First-principles data

HfZrTi2N4 in Fmmm by MACE-MPA-0 (machine-learned potential) => unit cell volume 350.3 Å³, number of atoms in the cell 32
YCr(BO3)2 in R-3 by r²SCAN+U => unit cell volume (hexagonal axes, 30 atoms) 305.7 Å³
Ti4AlSiN2 in P-6m2 by GGA-PBEsol => unit cell volume 99.57 Å³, number of formula units Z 1, volume per atom 12.45 Å³
K4ZnP2 in R-3m by r²SCAN => unit cell volume (hexagonal axes, Z = 3) 711.1 Å³
Y4Rh2Ag in R-3m by r²SCAN => unit cell volume (hexagonal axes) 494.1 Å³, number of formula units Z 3
Ta3W3SiGe2 in P-6 by r²SCAN => unit cell volume (9 atoms) 142.1 Å³
InAuAs2 in P2/m by r²SCAN+SOC => unit cell volume 89.22 Å³, number of atoms in the cell 4, volume per atom 22.30 Å³
Ba4TeSI2 in P2/m by r²SCAN => unit cell volume 324.2 Å³, number of atoms in the cell 8
LaPt2Ge2 in I4/mmm by GGA-PBEsol => unit cell volume (Z = 2) 191.6 Å³
Be3B8O6N6 in Pmm2 by r²SCAN => unit cell volume 193.0 Å³, number of atoms in the cell 23
Nb2Ru in C2/m by GGA-PBEsol => unit cell volume (6 atoms) 97.13 Å³
SrBi2NiSe5 in P-1 by r²SCAN => unit cell volume 1057 Å³, number of formula units Z 4, volume per atom 29.35 Å³